DFT results

compound & symmetry & method & result \\
\hline
NiAs-type NiTe & P63/mmc & GGA-PBEsol & conventional cell volume 70.40 Å³; number of atoms in the cell 4; volume per atom 17.60 Å³ \\
ordered CoIn$_{0.5}$Al$_{0.5}$O$_{3}$ & Pna2$_{1}$ & r2SCAN+U & conventional cell volume (40 atoms) 397.2 Å³ \\